Within PET-MAD-S 1.6 (machine-learned potential), SnPtHf6 (space group P3, trigonal) is found to have a Hill-averaged shear modulus GH of 53.11 GPa, an aggregate Young's modulus Y (VRH) of 137.3 GPa, a max. Γ phonon freq. (computed cell) of 198.0 cm⁻¹, an E − E(Pm-3 ordering) of -11.08 meV/atom, a ν (Hill average) of 0.293 and a polycrystalline P-wave velocity of 3.600 km s⁻¹.
PdNiLa4N4 (space group Cmmm, orthorhombic) (biaxially strained by +3.6% in the (001) plane) was studied in DFT-PBEsol, where its V/N equals 17.8 A^3/atom.
Within DFT-HSE06, C on O's site next to Ga on Zr's site in monoclinic ZrO2 (space group P21/c) (remark: the host may rearrange around C_O–Ga_Zr(+5); C_O–Ga_Zr(+5) may not be converged) is found to have a (5+/3+) transition level above the valence band of 2.21 eV and a (5+/3+) transition level below the conduction band of 2.99 eV.
Within optB88-vdW, L12 Al3Li is found to have a C33 of 129 GPa, a C44 of 33.9 GPa and a C66 of 33.9 GPa.
Within DFT-PBEsol, GaMo4Te4Se4 (space group F-43m, cubic) (biaxially strained by +0.75% in the (001) plane) is found to have an electronic DOS in a window of about ±0.4 eV centered on the Fermi energy of 0.598 states/eV per atom, a total energy per atom referenced to zero strain of 0.375 meV/atom and an avg. in-plane stress (+ = tension) of 0.625 GPa.
Within HSEsol, Sc16Ge7SbSe32 (space group P-43m) is found to have a mass per unit volume of 4.57 g/cc and an energy above the convex hull of competing phases of 116 meV/atom.
Within WC, IrTaSi (space group F-43m, cubic) (under biaxial strain of -2.25% in the (001) plane, other dimensions fixed) is found to have a theoretical minimum vertical band gap of 1.189 eV.
Within DFT-r2SCAN, Sn3Li14Rb2O14 (space group Immm, orthorhombic) is found to have a density of states effective mass for electrons of 0.53 m0, a CB effective density of states at 300 K of 9.6e+18 cm⁻³, a ΔE to next CB of 1.69 eV, a hole mass of 5.9 m0, a mh* (DOS) of 6.8 m0 and a hole effective density of states (Nv) at 300 K of 4.5e+20 cm⁻³.
the Ge0.8Si0.2O2/Si insulator-semiconductor interface was studied in DFT-r2SCAN (remark: a learned potential made the glass; this method failed its lab check), where its gate dielectric density equals 3.312 g/cc and its high-frequency dielectric constant of the insulator equals 2.446.
LiF (110) (rock salt type) covered by CoAl (110) was studied in r2SCAN+rVV10 with HSE06 band edges, where its ΦBn equals 5.81 eV.
Within DFT-r2SCAN, Mg2TaAl5 (space group I4/mmm) is found to have a DOS at EF with SOC of 0.40 per eV per atom and a cohesive energy including spin-orbit coupling of 3.71 eV/atom.
C6H3I2NSe3 (space group P-1, triclinic) was studied in evGW0@r2SCAN, where its theoretical minimum vertical band gap equals 1.806 eV.
La6C2O3N (space group C2/m) was studied in DFT-r2SCAN, where its single-crystal elastic constant C46 equals 4.2 GPa.
Within DFT-r2SCAN, Hg3NaK4F12 (space group Im-3m, cubic) is found to have an average Bader volume of K of 22.1 Å^3, an average Bader volume of Na of 7.8 Å^3, an average Bader volume of Hg of 16.4 Å^3 and an average Bader volume of F of 17.1 Å^3.
Within DFT-PBEsol, HgZnBa2O4 (space group P2/m, monoclinic) is found to have a compression modulus of 53 GPa.
Within DFT-r2SCAN, potassium plumbate (K2PbO3) (space group Cmc2_1, orthorhombic) (absolute temperature 300 K) is found to have a median group velocity vg of the heat carriers in the most thermally resistive direction of 1.3 km s⁻¹ and a τ_median of heat carriers along the axis of smallest κ of 6.3 ps.
PdNiSc2 (space group P4/mmm, tetragonal) was studied in DFT-r2SCAN, where its average Bader volume of Sc equals 10.9 Å^3, its average Bader volume of Ni equals 21.0 Å^3 and its average Bader volume of Pd equals 24.1 Å^3.
Within DFT-r2SCAN, Cu2HfMg (space group P4/mmm, tetragonal) is found to have a compression modulus of 91 GPa.
In8FeLa2 (space group P4/mmm, tetragonal) was studied in DFT-r2SCAN, where its electric field gradient Vzz at La equals 0.33 ×10²¹ V/m², its ηQ(La) equals 0.00, its La quadrupolar coupling magnitude equals 1.65 MHz, its highest pure quadrupole resonance frequency of lanthanum equals 0.354 MHz, its electric field gradient Vzz at Fe equals -0.60 ×10²¹ V/m² and its ηQ(Fe) equals 0.00.
CrMnNi6 (space group P4/mmm) was studied in DFT-r2SCAN, where its lattice parameter along the a axis equals 3.533 Å and its c-axis length equals 7.084 Å.
Within r2SCAN shifted to the HSE06 gap, RbGeIO6 (space group P312, trigonal) is found to have a long-wavelength index of refraction of 1.72, a high-frequency dielectric constant of 2.95, an index of refraction at 589 nm of 1.74, a birefringence in the long-wavelength limit of 0.059, a birefringence Δn at 589 nm of 0.065 and an Abbe number of 44.
Within r2SCAN+rVV10, B20 PdGa (100)/thortveitite-type In2Si2O7 (010) is found to have a shortest nearest-neighbour distance across the interface of 1.86 Å and an interfacial dipole shift of -0.04 eV.
Within DFT-r2SCAN, Nb3Li2NaO6 (space group Cm, monoclinic) is found to have a direction-averaged optical dielectric constant of 7.955 and a direction-averaged n(0) of 2.821.
FePbF6 (space group R-3) was studied in DFT-PBEsol, where its wavenumber of the lowest-lying optical phonon at the Brillouin zone centre (negative if imaginary) equals 21.62 cm⁻¹.
Within DFT-HSE06, NH4CuPO4·H2O (space group Pmn2_1, orthorhombic) is found to have a theoretical bandgap of 3.07 eV.
Sc5Se4S (space group I4/m, tetragonal) was studied in DFT-r2SCAN, where its average Bader charge of Sc equals 1.58 e, its average Bader charge of Se equals -1.51 e and its average Bader charge of S equals -1.87 e.
lanthanum tungsten nitride (LaWN3) (space group R3c, rhombohedral) (temperature: 300, grain: 20) was studied in DFT-PBEsol, where its c-axis lattice thermal conductivity at 300 K (BTE, PBEsol) equals 6.31 W m⁻¹ K⁻¹.
Within DFT-HSE06, the (110) surface plane of AuMoTi2 (space group P4/mmm, tetragonal) (slab thickness = 6.8 Å) is found to have a WF of 4.29 eV.
Within DFT-r2SCAN, Zn2Pd7Ca3 (space group R-3m, rhombohedral) is found to have a ρ(300 K) of 17.0 μΩ·cm.
Sn on Ti's site in Pb2ZrTiO6 (space group R3m) was studied in DD-RSH-CAM, where its (+/0) donor level above the valence band equals 0.21 eV and its (+/0) donor level below the conduction band equals 4.15 eV.
Within DFT-r2SCAN, AlGaZnTi (space group Pmmm, orthorhombic) is found to have a volume-normalized absorption cross section of a small nanosphere in water (400–700 nm) of 12 μm²/μm³ and a volume-normalized absorption cross section of a small nanosphere in water (700–1350 nm) of 6.3 μm²/μm³.
Within r2SCAN+rVV10, BeKSbSe3 (space group P2_1/m, monoclinic) is found to have a normalized first moment of the occupied Se 4p projected density of states about the VBM of -2.37 eV.